Simulation summary

compound & symmetry & method & remark & result & measured \\
\hline
Si₀.₅₃Ge₀.₃₂Ca₀.₁₅O₁.₈₅ glass & - & r²SCAN+rVV10 & a learned potential made the glass & density 2.957 g/cm³; Young's modulus 60.976 GPa; mean coordination of the cations 4.368; mean bond length 1.830 Å; formation energy -2.604 eV/atom & - \\
ZnGa₂GeN₄ & Pmn2₁ & DFT (r2SCAN) & - & density 6.10 g/cm³; energy above competing phases -1 meV/atom; cohesive energy 4.27 eV/atom & - \\
Li₄Sn & C2/m & r²SCAN+rVV10 & - & density 2.73 g/cm³; cohesive energy 2.37 eV/atom; states at Fermi level 0.192 per eV per atom & - \\
MgAu2 & Pnma & r²SCAN+rVV10 & - & density 13.54 g/cm³; energy above competing phases 11 meV/atom; cohesive energy 3.59 eV/atom; states at Fermi level 0.27 per eV per atom & - \\
aluminum silicon oxynitride glass (Si/(Al+Si) = 0.49, N/(N+O) = 0.43) & - & r²SCAN+rVV10 & a learned potential made the glass & density 2.92 g/cm³ & - \\
α-Co₂P₂O₇ & - & r²SCAN+U & - & density 3.98 g/cm³; energy above competing phases -14 meV/atom & - \\
Y5Tl2B8 & R-3m & r²SCAN+rVV10 & - & density 7.04 g/cm³; energy above competing phases 77 meV/atom; cohesive energy 5.68 eV/atom; states at Fermi level 0.34 per eV per atom & - \\
ZnSnOx glass (Zn:Sn = 71:29) & - & r²SCAN+rVV10 & a learned potential made the glass & density 6.10 g/cm³ & - \\
Al₀.₆₇Hf₀.₃₃O₁.₆₇ glass & - & r²SCAN+rVV10 & a learned potential made the glass & density 5.678 g/cm³; Young's modulus 156.777 GPa; mean coordination of the cations 5.196; mean bond length 1.930 Å; formation energy -3.402 eV/atom & - \\
Mg₂HgO₃ & Pmmn & r²SCAN+rVV10 & - & density 6.62 g/cm³; energy above competing phases 126 meV/atom; cohesive energy 4.19 eV/atom & - \\
Hf₂PS₂ & P6₃/mmc & r²SCAN+rVV10 & - & density 7.26 g/cm³; cohesive energy 6.23 eV/atom; states at Fermi level 0.359 per eV per atom & - \\
Cu₃SF & P2₁3 & r²SCAN+rVV10 & - & density 5.74 g/cm³; energy above competing phases 94 meV/atom; cohesive energy 3.87 eV/atom & - \\
Fe₂RhGa & F-43m & DFT (r2SCAN) & - & density 9.25 g/cm³ & - \\
Li₃La₇Fe₂O₁₆ & Cm & DFT (r2SCAN) & - & density 6.23 g/cm³; energy above competing phases 18 meV/atom; cohesive energy 6.11 eV/atom & - \\
Rb₃AgMg₄Sb₄ & I4mm & DFT (r2SCAN) & - & density 3.964 g/cm³; mean distance to the nearest neighbour 3.095 Å; lattice constant a 6.727 Å; lattice constant c 17.56 Å; mean distance from Rb to its 9 nearest neighbours 3.853 Å; mean distance from Ag to its 9 nearest neighbours 3.154 Å & - \\
ScTaO₄ & I4₁md & DFT (r2SCAN) & - & density 6.76 g/cm³; energy above competing phases 28 meV/atom; cohesive energy 7.34 eV/atom & - \\
Mg₂SnTa₂O₈ & C2/c & DFT (r2SCAN) & - & density 6.71 g/cm³ & - \\
TlBC₄N₄ & I4₁/a & r²SCAN+rVV10 & - & density 3.14 g/cm³; energy above competing phases 510 meV/atom; cohesive energy 5.65 eV/atom & density 2.895 g/cm³ (tetragonal, calculated from X-ray cell) \\
SnInOx glass (Sn:In = 54:46) & - & r²SCAN+rVV10 & a learned potential made the glass & density 6.73 g/cm³ & - \\
hafnium zirconium lanthanum aluminum oxynitride glass (Zr/(Hf+Zr+La+Al) = 0.27, La/(Hf+Zr+La+Al) = 0.26, Al/(Hf+Zr+La+Al) = 0.08, N/(N+O) = 0.42) & - & r²SCAN+rVV10 & a learned potential made the glass & density 7.153 g/cm³; Young's modulus 116.786 GPa; mean coordination of the cations 5.766; mean bond length 2.225 Å; formation energy -2.789 eV/atom & - \\
La2GeWO8 & I-4 & DFT (r2SCAN) & elastically unstable & density 6.70 g/cm³ & - \\
glassy Zr₀.₇B₀.₁₈Si₀.₁₂ & - & DFT (r2SCAN) & a learned potential made the glass & density 6.031 g/cm³; mean coordination 11.54; mean bond length 2.989 Å; formation energy -0.311 eV/atom & - \\
SnC & P4₂/mnm & DFT (r2SCAN) & - & density 6.431 g/cm³; mean distance to the nearest neighbour 2.158 Å; lattice constant a 6.152 Å; lattice constant c 3.567 Å; mean distance from the Sn site to its 4 nearest neighbours 2.188 Å & - \\
As₀.₄₄Se₀.₃₃Ge₀.₁₆P₀.₀₇ glass & - & r²SCAN+rVV10 & a learned potential made the glass & density 4.45 g/cm³ & - \\